With r2SCAN+rVV10, we obtain for HfZrSnSe6 (space group R3) a unit-cell volume (hexagonal axes, Z = 3) of 703.1 Å³.
With SevenNet-l3i5 (machine-learned potential), we obtain for In3Na5O4 (space group P2) a cell volume of 242.9 Å³ and a number of formula units Z of 1.